When Ba(Fr) in Fr2ZrW3O12 (C2, no. 5) (in the growth limit that most favours this defect) is calculated with r²SCAN with HSE06 band edges (remark: further charges may be stable), the defect formation energy at the valence band maximum (q = +1) is -2.44 eV. When Mn(Mg) in Mg2TeSe (P3m1, no. 156) (1b site (1/3, 2/3, 0.46), under the growth conditions most favorable for the defect) is calculated with r²SCAN+rVV10 with HSE06 band edges, the defect formation energy at the valence band maximum (q = -1) is 3.38 eV. When Al on Sn's site in Ag2SnSe3 (Imm2) (in the growth that favours it most) is calculated with r²SCAN+rVV10 with HSE06 band edges, the defect formation energy at the valence band maximum (q = 0) is 0.43 eV and the defect formation energy at the valence band maximum (q = -1) is 0.52 eV. We ran r²SCAN with HSE06 band edges on V(Li) in Li2O2 (P-62m, no. 189) (Wyckoff position 3g (0.64, 0, 0.5), in equilibrium with the host's decomposition products) (remark: further charges may be stable) and found that its defect formation energy at the valence band maximum (q = 0) is 0.07 eV and its defect formation energy at the valence band maximum (q = -1) is 1.94 eV. When V(Te) in Nb3Sb2Te5 (I-43m, no. 217) (Wyckoff 8c, x = 0.34, y = 0.34, z = 0.34, in the chemical potential limit that most favors the defect) is calculated with r²SCAN with HSE06 band edges, the defect formation energy at the valence band maximum (q = -4) is 6.95 eV. We ran r²SCAN+rVV10 with HSE06 band edges on N(Se) in In2Te2Se (Cc, no. 9) (in the growth limit that most favours this defect) and found that its defect formation energy at the valence band maximum (q = +2) is 3.39 eV, its defect formation energy at the valence band maximum (q = +1) is 3.65 eV, its defect formation energy at the valence band maximum (q = 0) is 4.02 eV and its defect formation energy at the valence band maximum (q = -1) is 4.66 eV. We ran r²SCAN with HSE06 band edges on Li(Ca) in CaHfS3 (Pnma, no. 62) (in the growth limit that most favours this defect) (remark: further charges may be stable) and found that its defect formation energy at the valence band maximum (q = +3) is 0.45 eV, its defect formation energy at the valence band maximum (q = +1) is 1.25 eV and its defect formation energy at the valence band maximum (q = -1) is 1.72 eV. We ran r²SCAN+rVV10 with HSE06 band edges on V(Hf) in HfSe3 (P2_1/m, no. 11) (in the growth limit that most favours this defect) and found that its defect formation energy at the valence band maximum (q = -1) is 3.39 eV, its defect formation energy at the valence band maximum (q = -2) is 3.96 eV and its defect formation energy at the valence band maximum (q = -3) is 5.25 eV.